| Crystal | Symmetry | Functional | Remark | Result |
|---|---|---|---|---|
| MgAu₂Al | #225 | EAM (force field) | - | cell volume V 292.6 Å³; number of atoms in the cell 16; volume per atom 18.28 Å³ |
| Hf2FeIr3 | Cmmm | DFT (r2SCAN) | - | cell volume V (12 atoms) 190.2 Å³ |
| BaB₆ | #221 | DFT-PBE | - | cell volume V 77.74 Å³; number of formula units Z 1; volume per atom 11.11 Å³ |
| KWO3 | P63/mmc | DFT (r2SCAN) | - | cell volume V (Z = 4) 269.2 Å³; volume per atom 13.46 Å³ |
| GaAl₃P₄ | #25 | GAM | - | cell volume V 164.4 Å³; number of formula units Z 1 |
| AgLaTe2 | R-3m | SevenNet-0 (machine-learned potential) | - | cell volume V (hexagonal axes) 378.5 Å³; number of formula units Z 3 |
| Ge₃As₄ | #220 | DFT-PBEsol | - | cell volume V (28 atoms) 623.6 Å³ |
| KRuPb₂O₆ | #14 | DFT-PBEsol | - | cell volume V (20 atoms) 294.7 Å³ |
| FeTeO4F | C2/c | SevenNet-0 (machine-learned potential) | not the ground state | cell volume V (Z = 4) 416.3 Å³ |
| hexagonal Al₄SiC₄ | - | DFT (r2SCAN) | - | cell volume V (Z = 2) 201.6 Å³ |
| ordered Hf₀.₅Zr₀.₅O₂ | #14 | PBE0 | - | cell volume V (12 atoms) 152.0 Å³ |
| LaLuO₃ | #187 | PBE0 | - | cell volume V 100.1 Å³; number of atoms in the cell 5 |
| Li₃As | #225 | PET-OMAD-S (machine-learned potential) | - | cell volume V 224.8 Å³; number of formula units Z 4; volume per atom 14.05 Å³ |
| rock salt CdSe | - | r²SCAN+rVV10 | - | cell volume V (8 atoms) 180.9 Å³; volume per atom 22.61 Å³ |
| Na₈GaNbO₈ | #12 | DFT-PBE | - | cell volume V 563.4 Å³; number of formula units Z 2 |
| In₃Ga₅As₇Sb | #6 | DFT (r2SCAN) | - | cell volume V 410.8 Å³; number of atoms in the cell 16; volume per atom 25.68 Å³ |